Computed values

Q: What does r²SCAN+U give for ZnPuF6·3H2O (P-1)?
A: The NN O–H separation is 0.97 angstrom, the NN H–F separation is 1.67 angstrom, the NN Zn–F separation is 1.99 angstrom and the NN Pu–F separation is 2.23 angstrom.

Task: estimate the r²SCAN+U+rVV10 result for Mo₂WBr₁₂ (P3̄1m, #162).
Answer: NN W–Br separation 2.46 angstrom and NN Mo–Br separation 2.62 angstrom

Q: What does r2SCAN give for NiAs-type chromium monoselenide?
A: The NN Cr–Se separation is 2.68 angstrom.

Q: What does r²SCAN+U give for NpFeTlO₆ (P3̄1c, #163)?
A: The NN Fe–O separation is 2.03 angstrom, the NN Np–O separation is 2.06 angstrom and the NN Tl–O separation is 2.29 angstrom.

Task: estimate the r²SCAN+U result for TaCrLaCaO₆ (Pc, #7).
Answer: NN Ta–O separation 1.96 angstrom, NN Cr–O separation 2.02 angstrom, NN Ca–O separation 2.29 angstrom and NN La–O separation 2.32 angstrom

Q: What does r2SCAN give for La2Cu4ZnAl3 (P-4m2)?
A: The NN Cu–Al separation is 2.46 angstrom, the NN Cu–Zn separation is 2.50 angstrom and the NN La–Cu separation is 3.24 angstrom.

Task: estimate the r2SCAN result for AlAu₂Sr₂ (C2/m, #12).
Answer: NN Au–Al separation 2.58 angstrom and NN Sr–Au separation 3.21 angstrom

Task: estimate the r2SCAN result for titanium (Fmmm, #69).
Answer: nearest-neighbour Ti–Ti distance 2.75 angstrom

Task: estimate the r²SCAN+U result for quadruple perovskite Mn₄Cu₃EuO₁₂.
Answer: NN Mn–O separation 1.92 angstrom, NN Cu–O separation 1.96 angstrom and NN Eu–O separation 2.55 angstrom

Q: What does r²SCAN+U give for Cr₂Mg₂O₇ (C2/m, #12)?
A: The NN Cr–O separation is 1.69 angstrom and the NN Mg–O separation is 2.04 angstrom.

Q: What does r²SCAN+rVV10 give for CdInPSe (R3m)?
A: The NN Cd–P separation is 2.53 angstrom, the NN In–P separation is 2.55 angstrom and the NN In–Se separation is 2.64 angstrom.

Task: estimate the r2SCAN result for CuAuZn5 (Imma).
Answer: nearest-neighbour Zn–Zn distance 2.52 angstrom, NN Cu–Zn separation 2.55 angstrom and NN Au–Zn separation 2.58 angstrom